Simulation summary

| compound | space group | functional | result |
|---|---|---|---|
| SnO2 | P3221 | PBEsol+D3 | unit cell volume (9 atoms) 135.5 Å³ |
| YScN2 | P3m1 | GGA-PBEsol | unit cell volume 60.55 Å³; number of atoms in the cell 4 |